DFT results

Formula & Symmetry & Case & Method & Remark & Result \\
\hline
CdZnTeSe & Cc & - & r2SCAN and r2SCAN+rVV10 & - & highest longitudinal-optic (LO) polar mode frequency 229 1/cm \\
Ca2Rh4GeP3 & P-4m2 & - & r²SCAN & - & mean Ca Bader volume 12.5 Å³; mean Rh Bader volume 18.2 Å³; mean Ge Bader volume 14.9 Å³; mean P Bader volume 16.8 Å³ \\
PbLaKSeTe2 & Cmcm & in the PbLaAgSeTe2 lattice & PBEsol & without LO-TO splitting & highest phonon wavenumber at q = 0 (without LO–TO splitting) 217 1/cm \\
La10Si17 & Imm2 & - & r²SCAN & metallic, and in good metals electrons carry most of the heat & Pugh's ratio B/G 1.48; compressional wave velocity 5.47 km/s; speed of sound (transverse waves) 3.26 km/s; average sound velocity 3.61 km/s; Debye temperature θ_D 376 K; amorphous limit of the lattice thermal conductivity 0.82 W m⁻¹ K⁻¹ \\
Y4GaSbN & Cmcm & - & r²SCAN & - & Y 4d electron count per atom (filled states) 1.9; mean energy of the filled yttrium 4d states measured from the Fermi level -2.60 eV; Ga 4s electron count per atom (filled states) 1.2; mean energy of the filled gallium 4s states measured from the Fermi level -6.29 eV; Ga 4p electron count per atom (filled states) 2.7; mean energy of the filled gallium 4p states measured from the Fermi level -1.51 eV \\
lapieite (CuNiSbS3) & - & nickel-site iron, defect formation energy minimized over growth conditions & r2SCAN with HSE06 band edges & further charges may be stable & defect formation energy ΔH_D,q (q = +1, E_F = E_V) 0.25 eV; defect formation energy ΔH_D,q (q = 0, E_F = E_V) 0.90 eV; defect formation energy ΔH_D,q (q = -1, E_F = E_V) 2.35 eV; defect formation energy ΔH_D,q (q = -2, E_F = E_V) 3.74 eV \\
Sn2PtS6 & C2/m & - & r2SCAN+D3(BJ) & - & E_f -0.57 eV per atom \\
Sr2YbAmO6 & P2_1/c & - & r²SCAN & - & convex hull distance ΔE_hull 0.0 meV per atom; E_coh per atom 5.60 eV per atom; volumetric mass density 7.70 g/cm3 \\
Sr2Pt4Zn3Sb & P-4m2 & - & r²SCAN & - & small-sphere absorption in water over the 400–700 nm range 23 μm²/μm³; small-sphere absorption in water over the 700–1350 nm range 5.0 μm²/μm³ \\
CsC4O2N2H3S & C2/m & - & r2SCAN shifted to the HSE06 gap & - & long-wavelength refractive index 1.78; optical dielectric constant 3.18; refractive index n (λ = 589 nm) 1.84; optical anisotropy Δn in the long-wavelength limit 0.366; birefringence at a wavelength of 589 nm 0.424; Abbe coefficient 20 \\
La3Pd3Pt & Imm2 & - & r²SCAN & - & La 5d electron count per atom (filled states) 2.0; mean energy of the filled lanthanum 5d states measured from the Fermi level -2.41 eV; La 4f electron count per atom (filled states) 0.2; mean energy of the filled lanthanum 4f states measured from the Fermi level -2.34 eV; Pd 4d electron count per atom (filled states) 9.3; mean energy of the filled palladium 4d states measured from the Fermi level -3.20 eV \\
Mn3Fe4V6O24 & P-1 & (0 1 0) facet, outermost layer O (out of FeO3), subsurface FeO2 (out of FeO3) and V & r2SCAN+U & - & direction-averaged surface stress (tensile positive) 1.7 N/m \\
BaHf4O9 & Pmmn & - & evGW0@r2SCAN & - & calculated smallest direct gap 6.260 eV \\
KV3O7 & C2/m & - & r2SCAN+U & - & conduction-band effective mass along a 4.5 m₀; electron effective mass along the b axis 5.4 m₀ \\
Mn2NbSe6 & C2/m & - & r2SCAN+rVV10 & - & average self-force constant of Mn 144 N/m; average self-force constant of Nb 99 N/m; average self-force constant of Se 105 N/m \\
La3MgBi5 & P6_3/mcm & (10-10) facet & r2SCAN+rVV10 & - & work function φ 3.90 eV \\
Sc8In & I4/mmm & - & r²SCAN & - & magnetic moment per atom 0.00 μB/atom \\
GaAlN2 & Pmc2_1 & gallium on the aluminum site, defect formation energy minimized over growth conditions & r2SCAN with HSE06 band edges & - & defect formation energy ΔH_D,q (q = 0, E_F = E_V) 0.09 eV \\
aurous chloride (AuCl) & I4_1/amd & - & HSE06 & - & calculated lowest direct bandgap 2.14 eV; calculated band gap in the presence of spin-orbit coupling 1.78 eV; calculated spin-orbit-corrected direct band-gap energy 1.78 eV \\
CaPt2Ge2 & C2/m & - & r²SCAN & - & mean Ca Bader volume 13.6 Å³; mean Pt Bader volume 23.4 Å³; mean Ge Bader volume 17.6 Å³ \\
TaMoW6 & Cmmm & - & PBEsol+DMFT & - & largest local d moment surviving at long times in the paramagnet 0.076 μB; maximum equal-time d-shell moment 1.718 μB; quasiparticle mass enhancement factor m*/m_b 1.010 \\
NiH2F6 & C2/c & - & r2SCAN+U & - & convex hull distance ΔE_hull 69 meV per atom; volumetric mass density 3.06 g/cm3 \\
Zr3Sn2Se8 & C2/m & zirconium-site aluminum, 2a site (0, 0, 0), most favorable growth conditions for the defect & r2SCAN+rVV10 with HSE06 band edges & - & defect formation energy ΔH_D,q (q = 0, E_F = E_V) 0.61 eV; defect formation energy ΔH_D,q (q = -1, E_F = E_V) 0.61 eV \\
LaMg4Ag2 & P42/mnm & - & r²SCAN & - & optical reflectivity R at 450 nm 66 %; optical reflectivity R at 550 nm 71 %; optical reflectivity R at 633 nm 71 %; optical reflectivity R at 650 nm 70 % \\
Sr2TiPtO6 & Fm-3m & - & sX-LDA & - & onset energy of strong light absorption (abs. coeff. 10/μm) 3.986 eV; reflectance R at λ = 589 nm 17.35 %; refractive index n (λ = 589 nm) 2.428; extinction coefficient at 589 nm 0.000; refractive index n (λ = 193 nm) 2.296; extinction coefficient at 193 nm 1.645 \\
CuIn3Te5 & P6_3/mmc & - & r2SCAN+rVV10 & - & magnetic moment per atom 0.00 μB/atom \\
SrSnTeO6 & P312 & (0001) surface, ending in half a plane of Sr over 3 O, from the bulk band edges & r²SCAN & - & CBM depth below vacuum 1.66 eV \\
Nb3Ir & Pm-3n & - & SOGGA & - & K_0 246 GPa \\
Ba(BF4)3 & P63/m & (11-20) surface, ending in F over 2 F, half a plane of B, F, 2 F, BF2 and BF & r²SCAN & The work function lies outside the usual range, so it may be wrong & direction-averaged surface stress (tensile positive) 0.2 N/m \\
CdZn3Sn4N8 & P-4 & (1 0 2) facet & r2SCAN+rVV10 & - & surface energy per unit area 1.89 J/m² \\
rhombohedral CaMgC2O6(10-14)/hexagonal AlN(10-10) interface & - & - & r2SCAN+rVV10 with HSE06 band edges & - & valence band offset of the film with respect to the substrate -1.73 eV; conduction band offset of the film with respect to the substrate -0.18 eV \\
FeCoRhPt & I-4m2 & - & r²SCAN & - & unscreened plasma frequency 6.13 eV; root mean square (RMS) electron velocity on the Fermi surface 5.81 ×10⁵ m/s; ρλ 8.90 ×10⁻¹⁶ Ω m²; min. plasma freq. 5.96 eV; largest principal plasma frequency 6.21 eV; resistivity–mean free path product along the best axis 8.30 ×10⁻¹⁶ Ω m² \\